Computed values

* ErMg₂ Laves phase: PET-OMat-S (machine-learned potential) unit-cell volume 304.3 Å³, number of atoms in the cell 12
* ordered GaTe₀.₅Se₀.₅ (space group P-6m2): rev-vdW-DF2 volume of the unit cell 445.8 Å³, number of atoms in the cell 16
* Al₄SbAs₃ (space group P-43m): PW91 volume of the unit cell 200.2 Å³, number of formula units Z 1
* B2 ZrNi: GGA-PBEsol cell volume V (Z = 1) 31.75 Å³, volume per atom 15.87 Å³
* Y₂ScP (space group R-3m): MACE-MPA-0 (machine-learned potential) unit cell volume (hexagonal axes) 331.5 Å³, number of atoms in the cell 12
* Hg₂Na₂CSe (space group P-6m2): vdW-DF-cx (remark: doubtful: it relaxed to a cell whose proportions differ from the given one's by over 8%) unit-cell volume (Z = 1) 125.5 Å³, volume per atom 20.91 Å³
* Zr3ScIn2Al2 (space group I4mm): GGA-PBEsol volume of the conventional unit cell (Z = 2) 319.8 Å³
* 1T-stannic selenide (space group P-3m1): PBE+D3(BJ) volume of the unit cell 76.80 Å³, number of formula units Z 1
* Ba₂SiGeO₆ (space group P2₁): rigid-ion Morse (force field) cell volume V 341.4 Å³, number of formula units Z 2
* Ag₅Te₂Se (space group C2/c): r²SCAN unit-cell volume (Z = 4) 838.3 Å³
* Pb₂Ti₃ZrO₄ (space group Amm2): MACE-MPA-0 (machine-learned potential) volume of the conventional unit cell (20 atoms) 300.4 Å³
* TiSe3 (space group Cmcm): GFN1-xTB (tight binding) unit-cell volume 297.7 Å³, number of formula units Z 4
* RhCaH₃ (space group Cmcm): r²SCAN cell volume V (Z = 4) 206.0 Å³
* AlAu (space group Pnma): PET-OMAD-S (machine-learned potential) unit cell volume (Z = 4) 136.0 Å³
* cubic perovskite potassium trifluoronickelate: r2SCAN+D3 volume of the unit cell (Z = 1) 63.15 Å³, volume per atom 12.63 Å³
* NbW₃ (space group Pm-3m): r²SCAN unit cell volume 67.14 Å³, number of atoms in the cell 4, volume per atom 16.79 Å³
* Heusler GaCu₂Sc: r²SCAN conventional cell volume 230.5 Å³, number of formula units Z 4
* WTiN (space group Imma): r²SCAN conventional cell volume (Z = 4) 143.4 Å³, volume per atom 11.95 Å³
* GaInZn₂Ag₄ (space group Cmmm): PBEsol+D3(BJ) unit cell volume 253.1 Å³, number of formula units Z 2
* SnRuMn₆ (space group P4/m): r²SCAN volume of the unit cell (8 atoms) 121.0 Å³
* ZnNiZr₂ (space group P4/mmm): r²SCAN volume of the conventional unit cell (4 atoms) 69.15 Å³
* Al₉Ag₂Cu₄ (space group C2): r²SCAN conventional cell volume (Z = 2) 439.6 Å³, volume per atom 14.65 Å³
* SnSi₂O₆ (space group C222): MACE-MPA-0 (machine-learned potential) volume of the unit cell (Z = 2) 296.8 Å³, volume per atom 16.49 Å³
* MgRhZn (space group Amm2): r²SCAN volume of the unit cell 175.0 Å³, number of atoms in the cell 12, volume per atom 14.58 Å³
* TiHfN (space group Pmn2₁): PET-OMAD-S (machine-learned potential) cell volume V 81.01 Å³, number of formula units Z 2, volume per atom 13.50 Å³
* Rb3TaSeTe3 (space group R3m): r²SCAN cell volume V (hexagonal axes) 1012 Å³, number of formula units Z 3, volume per atom 42.15 Å³
* BiAgP₂S₆ (space group R3): HSE cell volume (hexagonal axes) 792.0 Å³, number of formula units Z 3, volume per atom 26.40 Å³
* AlPdNiMg (space group F-43m): r²SCAN conventional cell volume (Z = 4) 220.0 Å³
* Bi₂Ag₂RbNa₃ (space group Pm): LC-ωPBE unit cell volume (8 atoms) 242.4 Å³
* InSiTe3 (space group R-3): HSE06+D3 cell volume V (hexagonal axes, 30 atoms) 868.2 Å³
* α-quartz silicon(IV) oxide: GGA-PBEsol unit cell volume (9 atoms) 116.1 Å³
* sodium cyanide phase III: r²SCAN conventional cell volume (Z = 2) 94.32 Å³